DFT results

Task: estimate the optPBE-vdW result for monoclinic AgAuBaGeSn (C2).
Answer: unit cell volume 257.7 Å³ and number of atoms in the cell 10